[r²SCAN] YZrFe4 in F-43m, (111)-oriented surface: r²SCAN adsorption energy of O = -2.84 eV, r²SCAN adsorption energy of C = 1.21 eV, difference in adsorption energies (C minus O) at the r²SCAN level = 4.049 eV
[r²SCAN] Pt2Ge in I4/mmm, (101)-oriented surface, slab: large: r²SCAN adsorption energy of O = 1.32 eV, energy of adsorption of OH (r²SCAN meta-GGA) = -0.05 eV, E_ads(O) − E_ads(OH) (r²SCAN) = 1.38 eV
[r²SCAN] CsTa16C8P4Se8 in P3m1, (0001) surface: r²SCAN adsorption energy of O = 2.24 eV